Simulation summary

* orthorhombic Ti2VO4 (Imma): HSEsol volume 11 Å3/atom
* orthorhombic C5H11NO (Fdd2): r2SCAN+rVV10 electron effective mass 3.70 m₀
* tetragonal SrCaO2(100) slab (I4_1/amd), outermost layer SrCaO2, subsurface SrCaO2, from the bulk band edges: r2SCAN meta-GGA conduction band minimum below the vacuum level 0.1 eV
* Ba3Pt8Au (R3m): r2SCAN meta-GGA absorption cross section per unit volume of a small sphere in water from 400 to 700 nm 15 μm²/μm³, absorption cross section per unit volume of a small sphere in water from 700 to 1350 nm 5.9 μm²/μm³
* monoclinic C14H18O3 (P2_1): r2SCAN+rVV10 energy above the convex hull 168 meV atom⁻¹, cohesive energy Ec 4.75 eV atom⁻¹, mass density 1.35 g/cm3
* tetragonal RhNi(100) slab (I4_1/amd), film thickness 9.0 Å: PET-OMat-S (machine-learned potential) surface formation energy 2.3 J/m²
* tetragonal Ta4Nb3Mo (P4/mmm): r2SCAN meta-GGA formation enthalpy 0.0 eV atom⁻¹
* tetragonal Fe4Ir(210) slab (I4/m): r2SCAN meta-GGA surface formation energy 2.6 J/m²